Calculated properties

DFT-r2SCAN predicts that Nb2MnRu (P4/mmm) has a plasma frequency of 4.41 eV, a rms Fermi velocity of 4.47 ×10⁵ m/s, a resistivity times mean free path of 12.5 ×10⁻¹⁶ Ω m², a lowest plasma frequency of 3.59 eV, a highest plasma frequency of 4.77 eV and a resistivity times mean free path along best axis of 10.9 ×10⁻¹⁶ Ω m².